Within r2SCAN+rVV10, monoclinic Ba₃La₂Sb₄ (#14) is found to have a total magnetic moment of 0.00 μB per formula unit.
Within GGA-PBEsol, orthorhombic Ti₃Co₅ (#65) is found to have a total magnetic moment of 0.52 μB per formula unit.
Within HSE06+D3, LaV3O9 (P21/m) is found to have a total magnetic moment of 0.00 μB per formula unit.
YTiBr6 (Fm-3m) was studied in r²SCAN (remark: another spin order may be lower), where its total magnetic moment equals 1.00 μB per formula unit.
Na3PuO4 (Fmmm) was studied in HSE06 (remark: another spin order may be lower), where its total magnetic moment equals 3.00 μB per formula unit.
Within PBE+D2, MnNiCl2I2 (Cm) (remark: another spin order may be lower) is found to have a total magnetic moment of 6.97 μB per formula unit.
triclinic RhIr₂Te₆ (#2) was studied in r²SCAN, where its total magnetic moment equals 0.00 μB per formula unit.
Ca4La6IrPd39Al10 (Pmmm) was studied in r²SCAN (remark: the magnetic order is undecided), where its total magnetic moment equals 0.45 μB per formula unit.
Within r2SCAN+U, monoclinic K₄AcNp₃O₁₂ (#12) is found to have a total magnetic moment of 0.00 μB per formula unit.
Within r2SCAN+rVV10, monoclinic K₂La₂PaSe₆ (#12) is found to have a total magnetic moment of 1.00 μB per formula unit.
Ba2RhIr3O12 (C2) was studied in r²SCAN, where its total magnetic moment equals 0.00 μB per formula unit.
tetragonal Fe₈Co₃Au (#123) was studied in r²SCAN, where its total magnetic moment equals 28.01 μB per formula unit.
Within r²SCAN, Mg2NbN3 (P-3m1) is found to have a total magnetic moment of 0.00 μB per formula unit.
Within r2SCAN+U, KGaO2 (I-42d) is found to have a total magnetic moment of 0.00 μB per formula unit.
Within r²SCAN, hexagonal Sc₆NiTe₂ (#189) is found to have a total magnetic moment of 0.68 μB per formula unit.
triclinic Fe₁₂O₁₃ (#2) was studied in r2SCAN+U, where its total magnetic moment equals 0.00 μB per formula unit.
orthorhombic Na₂NiSe₂ (#36) was studied in r²SCAN, where its total magnetic moment equals 0.00 μB per formula unit.
Within r²SCAN, rhombohedral PdZrF₆ (#148) is found to have a total magnetic moment of 0.00 μB per formula unit.
tetragonal CoPtCuAl₅ (#99) was studied in GGA-PBEsol, where its total magnetic moment equals 0.20 μB per formula unit.
Within rVV10, LiNiPO4 (Pnma) (remark: in its own antiferromagnetic order) is found to have a total magnetic moment of 0.00 μB per formula unit.
rhombohedral MgNbO₃ (#161) was studied in r²SCAN, where its total magnetic moment equals 1.0 μB per formula unit.
rhombohedral AlGeS (#166) was studied in r2SCAN+D4, where its total magnetic moment equals 0.00 μB per formula unit.
Within r²SCAN, rhombohedral LiMo₃N₄ (#160) is found to have a total magnetic moment of 0.00 μB per formula unit.
Within r2SCAN+D4, Cu2Sb-type dimanganese antimonide is found to have a total magnetic moment of 0.91 μB per formula unit.